First-principles data

With r2SCAN+rVV10, we obtain for Cl₈InKPu₂ [#10] a conduction-band effective mass of 15.00 m_0.

Calculations on GaLa₄S₂Se [#10] with r2SCAN+rVV10 yield a formation energy per atom of -1.94 eV/atom.

With r2SCAN+rVV10 with HSE06 band edges, we obtain for the point defect Hᵢ in pyrite-type magnesium ditelluride a ZPL (h⁺ capture at q = 0) of 0.99 eV and a lattice relaxation energy for hole capture by the 0 charge state of 0.95 eV.

With DFT (r2SCAN), we obtain for Ge₄IrLa₂Ru₃ [#115] a bulk modulus B of 128 GPa.